According to DFT (r2SCAN), triclinic As1 Ca1 O3 (P1̄) has a unit-cell volume of 289.4 Å³, a number of atoms in the cell of 20 and a volume per atom of 14.47 Å³.
At the r2SCAN+rVV10 level, orthorhombic Cl2 K5 O2 Rb1 (Amm2) shows a cell volume of 536.0 Å³, a number of formula units Z of 2 and a volume per atom of 26.80 Å³.
According to r2SCAN+rVV10, orthorhombic Co5 Ge5 Li3 Mg1 V4 (Imm2) has a volume of the conventional unit cell (36 atoms) of 445.0 Å³.
At the DFT-PBEsol level, cubic F6 In1 Mo1 (Fm3̄m) shows a unit cell volume of 555.7 Å³ and a number of atoms in the cell of 32.
At the DFT (r2SCAN) level, tetragonal Sb1 Sc2 (P4/nmm) shows a unit-cell volume (6 atoms) of 139.0 Å³.
At the DFT-PBEsol level, cubic Mo1 Tc1 Zr2 (Fm3̄m) shows a volume of the conventional unit cell of 280.2 Å³, a number of atoms in the cell of 16 and a volume per atom of 17.51 Å³.
According to vdW-DF2, tetragonal Ge1 O4 Zr1 (I4₁/a) has a unit cell volume (24 atoms) of 271.9 Å³.
According to DFT (LDA), rock-salt YAs has a cell volume (8 atoms) of 184.9 Å³.
According to r2SCAN+rVV10, CsReBr2Cl2 (C2/c) has a volume of the unit cell of 731.3 Å³ and a number of formula units Z of 4.
According to DFT-PBEsol, NaSrTlCl6 (P312) has a volume of the unit cell of 259.5 Å³ and a number of atoms in the cell of 9.
At the DFT-PBEsol level, Pb6S5Se (C2/m) shows a volume of the unit cell (24 atoms) of 627.8 Å³.
According to r2SCAN+rVV10, tetragonal Ag3 Ba2 Bi4 Sn1 (P4̄m2) has a cell volume (Z = 1) of 304.8 Å³.